Simulation summary

| Crystal | Space group | Method | Remark | Result |
|---|---|---|---|---|
| Al2SbAs | P-4m2 | PET-OMAD-S (machine-learned potential) | - | S-wave velocity of the polycrystalline material 2.844 km/s; θD^el 318.2 K |
| K3SbSe3S | Cc | r²SCAN+rVV10 | - | theoretical band gap 1.88 eV |
| YRh2Si2 | No. 139 | PBEsol, Reuss's bound at 300 K | - | PBEsol-calculated K_Reuss at 300 K 161.3 GPa |
| Ba2CaN2 | I4/mmm | TPSS | doubtful | density of states within about 0.2 eV of the Fermi energy 0.753 states/eV per atom |